DFT results

formula & symmetry & method & remark & result \\
\hline
InAl2Sb3 & Cc & r2SCAN+rVV10 and r2SCAN & signs depend on the cell's orientation & piezo constant e11 0.06 C/m²; piezo constant e12 -0.07 C/m²; piezo constant e13 0.01 C/m²; piezo constant e15 0.05 C/m²; piezo constant e24 0.04 C/m²; piezo constant e26 -0.06 C/m² \\
TeSe & P1, triclinic & r2SCAN+rVV10 and r2SCAN & signs depend on the cell's orientation & piezo constant e11 -1.54 C/m²; piezo constant e12 0.54 C/m²; piezo constant e13 -0.31 C/m²; piezo constant e14 -0.32 C/m²; piezo constant e15 0.07 C/m²; piezo constant e16 0.11 C/m² \\
Be2SeS & P-4m2 & r²SCAN & signs depend on the cell's orientation & piezo constant e15 -0.26 C/m²; piezo constant e31 -0.26 C/m² \\
Mg2InNbO6 & R3 & r²SCAN & signs depend on the cell's orientation & piezo constant e11 -0.33 C/m²; piezo constant e14 0.20 C/m²; piezo constant e15 0.79 C/m²; piezo constant e22 0.39 C/m²; piezo constant e31 -0.04 C/m²; piezo constant e33 -0.14 C/m² \\
ZnSnP2 & P-4m2 & r²SCAN & signs depend on the cell's orientation & piezo constant e15 0.02 C/m²; piezo constant e31 -0.01 C/m² \\
BaZnGeSe$_{4}$ & Ama2, orthorhombic & r2SCAN+rVV10 and r2SCAN & signs depend on the cell's orientation & piezo constant e15 -0.11 C/m²; piezo constant e24 0.10 C/m²; piezo constant e31 -0.10 C/m²; piezo constant e32 0.11 C/m²; piezo constant e33 0.00 C/m² \\
CaY$_{4}$S$_{7}$ & Cm, monoclinic & r²SCAN & signs depend on the cell's orientation & piezo constant e31 -0.42 C/m²; piezo constant e32 0.02 C/m²; piezo constant e33 -0.19 C/m²; piezo constant e35 -1.14 C/m² \\
chalcopyrite ZnSiSb$_{2}$ & - & r2SCAN+rVV10 and r2SCAN & signs depend on the cell's orientation & piezo constant e14 -0.03 C/m²; piezo constant e36 -0.11 C/m² \\
ZrFeIrAl & F-43m & r²SCAN & signs depend on the cell's orientation & piezo constant e14 -0.47 C/m² \\
In$_{3}$CrS$_{6}$ & R3, rhombohedral & r2SCAN and PBEsol+U & signs depend on the cell's orientation & piezo constant e11 -0.13 C/m²; piezo constant e14 -0.04 C/m²; piezo constant e15 -0.02 C/m²; piezo constant e22 -0.09 C/m²; piezo constant e31 0.07 C/m²; piezo constant e33 0.29 C/m² \\
Ti$_{3}$SnO$_{8}$ & P2, monoclinic & r²SCAN & signs depend on the cell's orientation & piezo constant e34 -0.08 C/m²; piezo constant e36 -0.59 C/m² \\
GaVO$_{4}$ (gallium vanadate) & I$\bar{4}$, tetragonal & r²SCAN & signs depend on the cell's orientation & piezo constant e14 -0.05 C/m²; piezo constant e15 -0.15 C/m²; piezo constant e31 -0.37 C/m²; piezo constant e36 0.18 C/m² \\